First-principles data

BaO6RhSb [P312, #149] by r²SCAN → molar heat capacity at constant volume at 50 K 36.0 J/(mol K), molar heat capacity at constant volume at 100 K 76.5 J/(mol K), molar heat capacity at constant volume at 200 K 135.9 J/(mol K), molar heat capacity at constant volume at 298 K 171.0 J/(mol K), molar heat capacity at constant volume at 600 K 207.9 J/(mol K), molar heat capacity at constant volume at 1000 K 218.7 J/(mol K)
NdAsO4 [I41/a] by r²SCAN → molar heat capacity at constant volume at 50 K 16.8 J/(mol K), molar heat capacity at constant volume at 100 K 47.4 J/(mol K), molar heat capacity at constant volume at 200 K 88.2 J/(mol K), molar heat capacity at constant volume at 298 K 110.4 J/(mol K), molar heat capacity at constant volume at 600 K 136.2 J/(mol K), molar heat capacity at constant volume at 1000 K 144.6 J/(mol K)
GeSe [R-3m, #166] by r2SCAN+rVV10 → molar heat capacity at constant volume at 50 K 18.6 J/(mol K), molar heat capacity at constant volume at 100 K 35.6 J/(mol K), molar heat capacity at constant volume at 200 K 45.4 J/(mol K), molar heat capacity at constant volume at 298 K 47.8 J/(mol K), molar heat capacity at constant volume at 600 K 49.4 J/(mol K), molar heat capacity at constant volume at 1000 K 49.6 J/(mol K) [experiment: GeSe (Pnma): heat capacity 49.9 J/(mol K) (298 K)]
Al3O12Sc2Y3 [Ia-3d, #230] by r²SCAN → molar heat capacity at constant volume at 50 K 30 J/(mol K), molar heat capacity at constant volume at 100 K 118 J/(mol K), molar heat capacity at constant volume at 200 K 274 J/(mol K), molar heat capacity at constant volume at 298 K 360 J/(mol K), molar heat capacity at constant volume at 600 K 454 J/(mol K), molar heat capacity at constant volume at 1000 K 482 J/(mol K)
ε-InSe by r2SCAN+rVV10 → molar heat capacity at constant volume at 50 K 21.0 J/(mol K), molar heat capacity at constant volume at 100 K 36.4 J/(mol K), molar heat capacity at constant volume at 200 K 45.6 J/(mol K), molar heat capacity at constant volume at 298 K 47.8 J/(mol K), molar heat capacity at constant volume at 600 K 49.4 J/(mol K), molar heat capacity at constant volume at 1000 K 49.8 J/(mol K) [experiment: InSe (phase not stated): heat capacity 12.023 cal/(mol K) (298 K)]
F6MoNaTl2 [Fm-3m, #225] by r2SCAN+U → molar heat capacity at constant volume at 50 K 96 J/(mol K), molar heat capacity at constant volume at 100 K 153 J/(mol K), molar heat capacity at constant volume at 200 K 204 J/(mol K), molar heat capacity at constant volume at 298 K 225 J/(mol K), molar heat capacity at constant volume at 600 K 242 J/(mol K), molar heat capacity at constant volume at 1000 K 247 J/(mol K)
CoGd7I12 [P1, #1] by r2SCAN+rVV10 → molar heat capacity at constant volume at 50 K 298 J/(mol K), molar heat capacity at constant volume at 100 K 426 J/(mol K), molar heat capacity at constant volume at 200 K 478 J/(mol K), molar heat capacity at constant volume at 298 K 490 J/(mol K), molar heat capacity at constant volume at 600 K 496 J/(mol K), molar heat capacity at constant volume at 1000 K 498 J/(mol K)
Cu2P2Th [P-3m1, #164] by r²SCAN → molar heat capacity at constant volume at 50 K 37.0 J/(mol K), molar heat capacity at constant volume at 100 K 74.5 J/(mol K), molar heat capacity at constant volume at 200 K 105.5 J/(mol K), molar heat capacity at constant volume at 298 K 115.5 J/(mol K), molar heat capacity at constant volume at 600 K 122.0 J/(mol K), molar heat capacity at constant volume at 1000 K 124.0 J/(mol K)
H2KNO3S [Pbcm, #57] by r²SCAN → molar heat capacity at constant volume at 50 K 33.6 J/(mol K), molar heat capacity at constant volume at 100 K 61.6 J/(mol K), molar heat capacity at constant volume at 200 K 91.2 J/(mol K), molar heat capacity at constant volume at 298 K 112.8 J/(mol K), molar heat capacity at constant volume at 600 K 151.2 J/(mol K), molar heat capacity at constant volume at 1000 K 172.0 J/(mol K)
As2Ba3P [P-62m, #189] by r2SCAN+rVV10 → molar heat capacity at constant volume at 50 K 72.0 J/(mol K), molar heat capacity at constant volume at 100 K 117.0 J/(mol K), molar heat capacity at constant volume at 200 K 139.2 J/(mol K), molar heat capacity at constant volume at 298 K 144.6 J/(mol K), molar heat capacity at constant volume at 600 K 148.2 J/(mol K), molar heat capacity at constant volume at 1000 K 149.4 J/(mol K)
BaBrHO [Pnma, #62] by r²SCAN → molar heat capacity at constant volume at 50 K 35.2 J/(mol K), molar heat capacity at constant volume at 100 K 54.4 J/(mol K), molar heat capacity at constant volume at 200 K 73.2 J/(mol K), molar heat capacity at constant volume at 298 K 81.6 J/(mol K), molar heat capacity at constant volume at 600 K 88.8 J/(mol K), molar heat capacity at constant volume at 1000 K 91.6 J/(mol K)
Cs2Mn(SO4)2·6H2O [P21/c, #14] by r2SCAN+U → molar heat capacity at constant volume at 50 K 124 J/(mol K), molar heat capacity at constant volume at 100 K 220 J/(mol K), molar heat capacity at constant volume at 200 K 335 J/(mol K), molar heat capacity at constant volume at 298 K 418 J/(mol K), molar heat capacity at constant volume at 600 K 561 J/(mol K), molar heat capacity at constant volume at 1000 K 642 J/(mol K)
BO3Rh [R-3c, #167] by r²SCAN → molar heat capacity at constant volume at 50 K 4.0 J/(mol K), molar heat capacity at constant volume at 100 K 20.5 J/(mol K), molar heat capacity at constant volume at 200 K 52.0 J/(mol K), molar heat capacity at constant volume at 298 K 73.5 J/(mol K), molar heat capacity at constant volume at 600 K 103.5 J/(mol K), molar heat capacity at constant volume at 1000 K 116.0 J/(mol K)
TaVO5 [P21/c] by r²SCAN → molar heat capacity at constant volume at 50 K 23.8 J/(mol K), molar heat capacity at constant volume at 100 K 59.5 J/(mol K), molar heat capacity at constant volume at 200 K 105.7 J/(mol K), molar heat capacity at constant volume at 298 K 129.5 J/(mol K), molar heat capacity at constant volume at 600 K 158.2 J/(mol K), molar heat capacity at constant volume at 1000 K 168.0 J/(mol K)
MnO2S2Sr2Zn [P3m1, #156] by r²SCAN → molar heat capacity at constant volume at 50 K 47.2 J/(mol K), molar heat capacity at constant volume at 100 K 102.4 J/(mol K), molar heat capacity at constant volume at 200 K 156.8 J/(mol K), molar heat capacity at constant volume at 298 K 176.8 J/(mol K), molar heat capacity at constant volume at 600 K 192.8 J/(mol K), molar heat capacity at constant volume at 1000 K 196.8 J/(mol K)
H3ILiN [Cmc21, #36] by r2SCAN+rVV10 → molar heat capacity at constant volume at 50 K 36.6 J/(mol K), molar heat capacity at constant volume at 100 K 57.6 J/(mol K), molar heat capacity at constant volume at 200 K 78.6 J/(mol K), molar heat capacity at constant volume at 298 K 89.4 J/(mol K), molar heat capacity at constant volume at 600 K 106.2 J/(mol K), molar heat capacity at constant volume at 1000 K 120.0 J/(mol K)
layered perovskite LaNaO4Ti by r²SCAN → molar heat capacity at constant volume at 50 K 28.7 J/(mol K), molar heat capacity at constant volume at 100 K 70.7 J/(mol K), molar heat capacity at constant volume at 200 K 118.3 J/(mol K), molar heat capacity at constant volume at 298 K 141.4 J/(mol K), molar heat capacity at constant volume at 600 K 163.8 J/(mol K), molar heat capacity at constant volume at 1000 K 170.8 J/(mol K)
B4RhY [Pbam, #55] by r²SCAN → molar heat capacity at constant volume at 50 K 9.0 J/(mol K), molar heat capacity at constant volume at 100 K 33.6 J/(mol K), molar heat capacity at constant volume at 200 K 73.8 J/(mol K), molar heat capacity at constant volume at 298 K 100.8 J/(mol K), molar heat capacity at constant volume at 600 K 133.2 J/(mol K), molar heat capacity at constant volume at 1000 K 143.4 J/(mol K)
MgGa2Te2Se2 [P1] by r2SCAN+rVV10 → molar heat capacity at constant volume at 50 K 65.1 J/(mol K), molar heat capacity at constant volume at 100 K 116.9 J/(mol K), molar heat capacity at constant volume at 200 K 154.7 J/(mol K), molar heat capacity at constant volume at 298 K 165.2 J/(mol K), molar heat capacity at constant volume at 600 K 172.2 J/(mol K), molar heat capacity at constant volume at 1000 K 173.6 J/(mol K)
AuBiO3 [Pnma, #62] by r2SCAN+rVV10 → molar heat capacity at constant volume at 50 K 27.0 J/(mol K), molar heat capacity at constant volume at 100 K 51.0 J/(mol K), molar heat capacity at constant volume at 200 K 83.5 J/(mol K), molar heat capacity at constant volume at 298 K 101.0 J/(mol K), molar heat capacity at constant volume at 600 K 117.5 J/(mol K), molar heat capacity at constant volume at 1000 K 122.0 J/(mol K)
Pb2SnO4 [P42/mbc] by r²SCAN → molar heat capacity at constant volume at 50 K 43.4 J/(mol K), molar heat capacity at constant volume at 100 K 76.3 J/(mol K), molar heat capacity at constant volume at 200 K 121.1 J/(mol K), molar heat capacity at constant volume at 298 K 143.5 J/(mol K), molar heat capacity at constant volume at 600 K 165.2 J/(mol K), molar heat capacity at constant volume at 1000 K 171.5 J/(mol K)
Ag2CdGeSe3Te [Cm, #8] by r2SCAN+rVV10 → molar heat capacity at constant volume at 50 K 93.6 J/(mol K), molar heat capacity at constant volume at 100 K 149.6 J/(mol K), molar heat capacity at constant volume at 200 K 184.0 J/(mol K), molar heat capacity at constant volume at 298 K 192.0 J/(mol K), molar heat capacity at constant volume at 600 K 197.6 J/(mol K), molar heat capacity at constant volume at 1000 K 199.2 J/(mol K)
BiTe2 [C2/m, #12] by r2SCAN+rVV10 → molar heat capacity at constant volume at 50 K 46.8 J/(mol K), molar heat capacity at constant volume at 100 K 65.1 J/(mol K), molar heat capacity at constant volume at 200 K 72.0 J/(mol K), molar heat capacity at constant volume at 298 K 73.5 J/(mol K), molar heat capacity at constant volume at 600 K 74.4 J/(mol K), molar heat capacity at constant volume at 1000 K 74.7 J/(mol K)
Li2ZnGeO4 [Pc] by r²SCAN → molar heat capacity at constant volume at 50 K 16.8 J/(mol K), molar heat capacity at constant volume at 100 K 49.6 J/(mol K), molar heat capacity at constant volume at 200 K 108.8 J/(mol K), molar heat capacity at constant volume at 298 K 144.8 J/(mol K), molar heat capacity at constant volume at 600 K 182.4 J/(mol K), molar heat capacity at constant volume at 1000 K 192.8 J/(mol K)